Calculated properties

Compound & Space group & Case & Theory & Remark & Result \\
\hline
Al$_3$Fe$_4$Mn & P4/mmm, no. 123 & +1% uniaxial deformation along [001] & DFT-LDA & doubtful & strain energy 0.845 meV per atom; stress along the uniaxial loading direction (positive for tension) 2.258 GPa \\
ReNb$_7$Ta$_7$RhO$_{40}$ & Cm, no. 8 & (110)-oriented surface & DFT (r2SCAN) & may be polar & γ$_{surf}$ 0.87 J/m2 \\
Ru$_4$Cu & C2/m, no. 12 & - & DFT (r2SCAN) & - & electronic density of states near the Fermi level (within about 0.4 eV) 0.992 states/eV per atom \\
RhCoAgF$_6$ & P312, no. 149 & evaluated at temperature T = 600 K & r2SCAN+U & - & phonon thermal conductivity 1.1 W m⁻¹ K⁻¹; isotopically pure κ$_{ph}$ 1.1 W m⁻¹ K⁻¹; κ$_{lat}$ (grain size 100 nm) 1.0 W m⁻¹ K⁻¹; thermal diffusivity due to phonons 0.39 mm²/s; heat capacity at constant volume (C$_v$) 2.81 MJ/(m³ K); heat-capacity-weighted anharmonic linewidth-to-frequency ratio in percent 7.3 \\